{"formula": "VWCr3", "sg": "Cmcm", "xc": "r2SCAN meta-GGA", "energy above hull [meV/atom]": 101, "cohesive energy [eV/atom]": 4.55, "states at Fermi level [per eV per atom]": 0.39, "unenhanced Sommerfeld coefficient [mJ/(mol K²)]": 4.55, "density [g/cm³]": 9.87, "formation energy with spin-orbit coupling [eV/atom]": 0.073}
{"formula": "Mg3RuPt12", "sg": "P4/mmm", "xc": "r2SCAN meta-GGA", "energy above hull [meV/atom]": 13, "cohesive energy [eV/atom]": 5.44, "states at Fermi level [per eV per atom]": 0.80, "unenhanced Sommerfeld coefficient [mJ/(mol K²)]": 29.9, "density [g/cm³]": 17.24, "formation energy with spin-orbit coupling [eV/atom]": -0.445}
{"formula": "HfNbCu2Sn4", "sg": "P4mm", "xc": "r2SCAN meta-GGA", "energy above hull [meV/atom]": 56, "cohesive energy [eV/atom]": 4.31, "states at Fermi level [per eV per atom]": 0.23, "unenhanced Sommerfeld coefficient [mJ/(mol K²)]": 4.32, "density [g/cm³]": 9.45, "formation energy with spin-orbit coupling [eV/atom]": -0.101}
{"formula": "Li2MgPd2In2", "sg": "R-3m", "xc": "r2SCAN meta-GGA", "energy above hull [meV/atom]": 0.0, "cohesive energy [eV/atom]": 3.13, "states at Fermi level [per eV per atom]": 0.28, "unenhanced Sommerfeld coefficient [mJ/(mol K²)]": 4.55, "density [g/cm³]": 6.70}
{"formula": "BaLa3Ru", "sg": "Pmmm", "xc": "r2SCAN meta-GGA", "energy above hull [meV/atom]": 59, "cohesive energy [eV/atom]": 4.18, "states at Fermi level [per eV per atom]": 1.18, "unenhanced Sommerfeld coefficient [mJ/(mol K²)]": 13.95, "density [g/cm³]": 5.39}
{"formula": "Sr2AgSb2", "sg": "C2/m", "xc": "r²SCAN+rVV10", "energy above hull [meV/atom]": 87, "cohesive energy [eV/atom]": 3.43, "states at Fermi level [per eV per atom]": 0.04, "unenhanced Sommerfeld coefficient [mJ/(mol K²)]": 0.50, "density [g/cm³]": 5.63, "formation energy with spin-orbit coupling [eV/atom]": -0.900}
{"formula": "ZnGa6Al", "sg": "Amm2", "xc": "r2SCAN meta-GGA", "energy above hull [meV/atom]": 84, "cohesive energy [eV/atom]": 2.68, "states at Fermi level [per eV per atom]": 0.30, "unenhanced Sommerfeld coefficient [mJ/(mol K²)]": 5.68, "density [g/cm³]": 6.04}
{"formula": "Hf2SnSb3", "sg": "P-4m2", "xc": "r2SCAN meta-GGA", "energy above hull [meV/atom]": 37, "cohesive energy [eV/atom]": 4.35, "states at Fermi level [per eV per atom]": 0.31, "unenhanced Sommerfeld coefficient [mJ/(mol K²)]": 4.44, "density [g/cm³]": 9.77, "formation energy with spin-orbit coupling [eV/atom]": -0.410}